First-principles data

cubic double perovskite lead scandium antimonate by r2SCAN -> cell volume (40 atoms) 532.8 Å³
GaAuCs2H6 (#8) by PBEsol -> cell volume 373.7 Å³, number of atoms in the cell 20, volume per atom 18.68 Å³
Rh2Cr2C (#166) by r2SCAN -> cell volume (hexagonal axes) 169.9 Å³, number of formula units Z 3, volume per atom 11.33 Å³
Ni5FeMnCr (#71) by SOGGA (remark: doubtful) -> cell volume 171.9 Å³, number of atoms in the cell 16
La3Pd4Pb4 (Immm) by PBEsol -> cell volume (Z = 2) 537.0 Å³
hexagonal lanthanum(III) bromide by r2SCAN -> cell volume 254.7 Å³, number of formula units Z 2
Sn2ZnBeAs4 (#121) by PBEsol -> cell volume 374.6 Å³, number of formula units Z 2
Pt2KSe3 (#166) by r2SCAN -> cell volume (hexagonal axes) 927.0 Å³, number of atoms in the cell 36
IrTiO4 (#47) by MACE-MPA-0 (machine-learned potential) -> cell volume (Z = 2) 131.7 Å³
Ir3Ni (P-6m2) by PBEsol -> cell volume (4 atoms) 53.38 Å³
Mo2PbSrO8 (#82) by PBEsol -> cell volume 349.4 Å³, number of atoms in the cell 24
BeSiB2 (#131) by r2SCAN -> cell volume (8 atoms) 76.56 Å³
Ir2Nb2La (#69) by r2SCAN -> cell volume (Z = 4) 425.3 Å³
Bi2Ba3Li (#139) by PBE -> cell volume (24 atoms) 938.6 Å³
ordered Sn0.875Si0.125 (#115) by LAK -> cell volume 283.2 Å³, number of atoms in the cell 8, volume per atom 35.40 Å³
InAl2As2Sb (Imm2) by PBEsol -> cell volume (Z = 2) 316.4 Å³
Sn2CdZn3O8 (#6) by PET-OMAD-S+D3(BJ) (machine-learned potential) -> cell volume 164.8 Å³, number of formula units Z 1
Li5Sb (#155) by PBE -> cell volume (hexagonal axes, 18 atoms) 331.0 Å³
ZnMg2O3 (#164) by rigid-ion Morse (force field) -> cell volume 56.19 Å³, number of atoms in the cell 6
Cu2BaO3 (#70) by r²SCAN+U -> cell volume 690.7 Å³, number of formula units Z 8, volume per atom 14.39 Å³
C4H9NO4S (#7) by SevenNet-l3i5+D3(BJ) (machine-learned potential) -> cell volume 362.5 Å³, number of formula units Z 2
Po2Te3 (R-3m) by r²SCAN+rVV10 -> cell volume (hexagonal axes) 504.9 Å³, number of atoms in the cell 15
Zn3Pd2Ni (#123) by SG4 -> cell volume (Z = 1) 78.09 Å³
Ir2Ru (#164) by PET-OMAD-S (machine-learned potential) -> cell volume (Z = 1) 41.44 Å³
Pd8FeCr2 (#12) by r2SCAN -> cell volume 321.2 Å³, number of atoms in the cell 22
BaRhIrSn2 (I-4m2) by r²SCAN+SOC -> cell volume 241.8 Å³, number of formula units Z 2, volume per atom 24.18 Å³
AlIn2Te3 (#12) by HSE06+D3 -> cell volume 827.2 Å³, number of formula units Z 4
CuTmS2 (#62) by r2SCAN -> cell volume (16 atoms) 319.2 Å³
Mn2VTa (#65) by SG4 -> cell volume 102.0 Å³, number of formula units Z 2
KLi4NbO5 (P-1) by PBEsol -> cell volume 237.6 Å³, number of formula units Z 2
zinc-blende GaSb (F-43m) by PBEsol -> cell volume 228.4 Å³, number of formula units Z 4
Sr3Ta2O8 (R-3m) by MACE-MPA-0 (machine-learned potential) -> cell volume (hexagonal axes, 39 atoms) 642.5 Å³